VMnAs (P4/nmm) / r²SCAN / vibrational entropy S$_{vib}$ at T = 50 K 6.0 J/(mol K) / vibrational entropy S$_{vib}$ at T = 100 K 25.2 J/(mol K) / vibrational entropy S$_{vib}$ at T = 200 K 61.8 J/(mol K) / vibrational entropy S$_{vib}$ at T = 298 K 88.2 J/(mol K) / vibrational entropy S$_{vib}$ at T = 600 K 138.3 J/(mol K) / vibrational entropy S$_{vib}$ at T = 1000 K 176.1 J/(mol K)
ZrNi$_2$Al (P6$_3$/mmc) / PBEsol+DMFT / electronic specific heat coefficient 8.024 mJ/(mol K²); vs lab value: ZrNi2Al (Heusler, Fm-3m): Sommerfeld coefficient = 13.668 mJ/(mol K²)